r2SCAN meta-GGA gives Ca2LaPdPt2Sn3 (Amm2, No. 38) a volume of the conventional unit cell (Z = 2) of 409.4 Å³. r2SCAN meta-GGA predicts that ScPt6Ga (P4/mmm) has a conventional cell volume of 122.7 Å³, a number of atoms in the cell of 8 and a volume per atom of 15.34 Å³. EAM (force field) gives Ti4W5 (P-3m1, No. 164) a cell volume V (Z = 1) of 149.2 Å³. r2SCAN meta-GGA gives Bi8Ni4Pb4Tl (Pm, No. 6) a unit cell volume (17 atoms) of 488.2 Å³. r²SCAN+rVV10 predicts that DyAlO3 (Pnma) has a cell volume of 201.4 Å³ and a number of formula units Z of 4. spline MEAM (force field) predicts that body-centered cubic Ta has a unit cell volume of 36.71 Å³, a number of atoms in the cell of 2 and a volume per atom of 18.35 Å³. DFT (PBEsol) gives CdHgTe5Zn3 (Cc, No. 9) a cell volume of 1206 Å³, a number of formula units Z of 4 and a volume per atom of 30.16 Å³. PET-OMat-S (machine-learned potential) predicts that BNi (Pm-3m, No. 221) has a unit cell volume (2 atoms) of 15.87 Å³. r2SCAN meta-GGA predicts that As4La2Zn (P-4m2, No. 115) has a cell volume V (7 atoms) of 167.4 Å³. r2SCAN meta-GGA gives CdGa2GeO6 (C2/c) a unit-cell volume of 513.3 Å³, a number of atoms in the cell of 40 and a volume per atom of 12.83 Å³. DFT (PBEsol) gives Cl2HgKNO3 (P6_3/mmc, No. 194) a conventional cell volume of 321.1 Å³, a number of formula units Z of 2 and a volume per atom of 20.07 Å³. r2SCAN meta-GGA gives Au8Cu2Mn (C2/m, No. 12) a cell volume V of 358.8 Å³ and a number of atoms in the cell of 22. HSE06 hybrid DFT predicts that Mo3WO12 (P1) has a cell volume (16 atoms) of 220.2 Å³. PET-OMAD-S (machine-learned potential) predicts that Nb4W5 (I4/mmm) has a volume of the unit cell of 296.0 Å³, a number of formula units Z of 2 and a volume per atom of 16.44 Å³. HSE06 hybrid DFT predicts that ordered TiSe0.75S0.25 (C2, No. 5) has a unit cell volume (16 atoms) of 258.8 Å³. BLYP predicts that B5N2PSb2 (Imm2, No. 44) has a cell volume of 246.9 Å³ and a number of formula units Z of 2.